Computed values

Ga3SiCN3 (Pm) by DFT-PBEsol => formation energy -0.56 eV atom⁻¹